Simulation summary

Compound; Space group; Case; Theory; Result
FeNiAl₂; P4/mmm, #123; -; GAM; "density of states within about 0.2 eV of the Fermi level 0.591 states/eV per atom; mean Fermi velocity 2.890 10⁵ m/s"
TaNb₆WC₄; P3m1, #156; +1% equibiaxial strain in (0001); GGA-PBEsol; volume 13.8 Å³ per atom
SrCaMnO₄; I4mm, #107; neutral O vacancy (VO), oxygen chemical potential at its upper limit; r²SCAN; formation energy 2.84 eV
Heusler Ni₂ZrGa; -; -; r²SCAN; "colour CIELAB (L*) 73; colour CIELAB (a*) 6; colour CIELAB (b*) 1; colour CIELAB (C*) 6"
C18H19NO; P-1; -; HSE; theoretical band gap 4.09 eV
Gd₂Pd₃PtSn₂; P3m1, #156; -; r²SCAN; "mean Bader basin volume (Gd) 17.0 Å³; mean Bader basin volume (Pd) 20.9 Å³; mean Bader basin volume (Pt) 24.2 Å³; mean Bader basin volume (Sn) 21.5 Å³"
Sb₂SnSe₅; P1, #1; -1.6% equibiaxial strain in (001); r2SCAN+D3(BJ); theoretical smallest direct gap 1.681 eV
CaAgAu₄; F4̄3m, #216; -; r²SCAN; "mean Bader basin volume (Ca) 13.4 Å³; mean Bader basin volume (Ag) 21.1 Å³; mean Bader basin volume (Au) 21.1 Å³"